tetragonal FeCoZn (I4mm, tetragonal) by DFT-r2SCAN -> closest Fe–Co contact distance 2.41 Å, closest Co–Zn contact distance 2.54 Å